Computed values

Within PBEsol+DMFT, FeNi3S4 (P-43m) is found to have a largest screened d-shell local moment in the paramagnetic phase of 0.804 μ_B, a max. d-shell μ_inst of 1.984 μ_B and a ratio of the quasiparticle effective mass to the band mass of 1.721.
Ni4Zn (I4/m) was studied in r²SCAN, where its σ_abs/V for a small spherical nanoparticle in water at λ = 400–700 nm equals 17 μm²/μm³ and its σ_abs/V for a small spherical nanoparticle in water at λ = 700–1350 nm equals 3.5 μm²/μm³.
Within HSE, O 1s core electrons in KPO₂NH (R3̄) is found to have a binding energy below the valence band edge of 527.42 eV.
Fe7Si4O16 (P21/c) was studied in r²SCAN, where its maximum local magnetic moment equals 3.71 μ_B, its μ_0M equals 0.00 T and its energy of the lowest non-ferromagnetic order relative to the ferromagnetic state equals -38 meV per magnetic atom.
Al_{Sn} in ilmenite-type ZnSnO₃ (R3̄) was studied in r2SCAN with HSE06 band edges (remark: further charges may be stable), where its (0/-1) charge transition level above the VBM equals 1.22 eV and its (0/-1) charge transition level below the CBM equals 2.13 eV.
Within r²SCAN, Ce3Sn (Pm-3m) is found to have an on-site magnetic moment m_Ce of 1.38 μ_B and an on-site magnetic moment m_Sn of -0.11 μ_B.
Hf₃Mo₂Zn (Cmmm) was studied in r²SCAN, where its width of the energy range where the principal components of Re ε differ in sign equals 0.00 eV and its average interband ε₂ between 800 and 2500 nm equals 42.
Within r²SCAN, UCrGa₂ (P2₁/m) is found to have a Bader volume averaged over U sites of 20.9 Å³, a Bader volume averaged over Cr sites of 12.9 Å³ and a Bader volume averaged over Ga sites of 17.1 Å³.
Within r²SCAN, LaNi2Al2 (P4/nmm) is found to have a σ_abs/V for a small spherical nanoparticle in water at λ = 400–700 nm of 21 μm²/μm³ and a σ_abs/V for a small spherical nanoparticle in water at λ = 700–1350 nm of 5.7 μm²/μm³.
Within PET-MAD-S 1.6 (machine-learned potential), CaCd₂ZnS₄ (R3m) is found to have a frequency of the lowest Γ-point optical mode (negative values denote imaginary frequencies) of 24.13 cm⁻¹.
Within r²SCAN, CuRhSiS₄ (Imma) is found to have a shear modulus of elasticity of 64.7 GPa, a Young's modulus of elasticity of 163 GPa, a Poisson's ratio (μ) of 0.26, a crystallographic density D_x of 4.64 g/cc, a bulk modulus of 115 GPa and a Ranganathan–Ostoja-Starzewski anisotropy index of 0.24.
The (101) surface of scheelite-type SrMoO4 (I41/a) was studied in r²SCAN, where its surface energy γ equals 0.7 J m⁻².
Experimentally, RbI (Fm-3m) has a cohesive energy of 125.5 kcal/mol (298 K). Experimentally, RbI (cubic, Fm-3m) has a density of 3.55 g/cm³ (298 K) and a formation enthalpy of -334 kJ/mol (298 K). Within r2SCAN+rVV10, CsCl-type RbI (Pm-3m) is found to have an E_hull of 0.0 meV per atom, a cohesive energy of 2.85 eV atom⁻¹, a crystallographic density D_x of 4.23 g/cc and a formation energy with SOC of -1.696 eV atom⁻¹.
CaSb₂Te₄ (R3̄m) was studied in r2SCAN+rVV10, where its electric field gradient (EFG) V_zz at calcium nuclei equals -0.56 ×10²¹ V/m², its η of the EFG at Ca equals 0.00, its absolute value of the nuclear quadrupole coupling constant of calcium equals 0.556 MHz, its highest Ca NQR frequency equals 0.119 MHz, its electric field gradient (EFG) V_zz at antimony nuclei equals 0.71 ×10²¹ V/m² and its η of the EFG at Sb equals 0.00.
TaAu (P4/nmm) (on the lattice of TaPt) was studied in HSE, where its frequency of the lowest Γ-point optical mode (negative values denote imaginary frequencies) equals 97.23 cm⁻¹.
Within r2SCAN+U, KBaLaTi₂ReO₉ (P3m1) is found to have a shear modulus of elasticity of 106 GPa and a Young's modulus of elasticity of 268 GPa.
The (Sn_{C}–N_{C}) defect complex in diamond (C) was studied in HSE, where its net magnetic moment of the defect with charge +1 equals 0 μ_B, its net magnetic moment of the defect with charge 0 equals 1 μ_B and its net magnetic moment of the defect with charge -1 equals 0 μ_B.
Within r2SCAN+rVV10, C₂₄H₃₀O₁₈P₆Tb₂ (P1̄) is found to have a stiffness coefficient c11 of 28.5 GPa, a stiffness coefficient c12 of 12.9 GPa, a stiffness coefficient c13 of 9.1 GPa, a stiffness coefficient c22 of 29.6 GPa, a stiffness coefficient c23 of 13.9 GPa and a stiffness coefficient c33 of 47.9 GPa.
Ti₂IrPdGa₂ (P6̄m2) was studied in r²SCAN, where its nearest-neighbour Ir–Ga distance equals 2.53 Å, its nearest-neighbour Pd–Ga distance equals 2.53 Å and its Ti–Ti nearest-neighbor distance equals 2.57 Å.
C₇H₅F₂NO (P2₁) was studied in r2SCAN+rVV10, where its shear modulus of elasticity equals 7.3 GPa, its Young's modulus of elasticity equals 18.7 GPa, its Poisson's ratio (μ) equals 0.28, its crystallographic density D_x equals 1.70 g/cc, its bulk modulus equals 13.4 GPa and its Ranganathan–Ostoja-Starzewski anisotropy index equals 0.90.
Within r²SCAN, Hf3Si2As4 (Pmmn) is found to have a K_0 of 128 GPa.
Within r2SCAN+rVV10, CsCuCrTe2Se (P21/m) is found to have an unsigned on-site spin magnetic moment (Cr, w/ SOC) of 2.97 μ_B and a total spin magnetic moment with spin-orbit coupling of 2.74 μB per formula unit.
HfTeS (C2/m) was studied in r2SCAN+rVV10, where its hafnium 5d density of states at the Fermi energy per eV per hafnium atom equals 0.18, its tellurium 5s density of states at the Fermi energy per eV per tellurium atom equals 0.004, its tellurium 5p density of states at the Fermi energy per eV per tellurium atom equals 0.069 and its sulfur 3p density of states at the Fermi energy per eV per sulfur atom equals 0.012.
Within r2SCAN+rVV10, Y10NiSb5 (Pmc21) is found to have an average Y Bader charge of 1.32 e, an average Ni Bader charge of -2.78 e and an average Sb Bader charge of -2.08 e.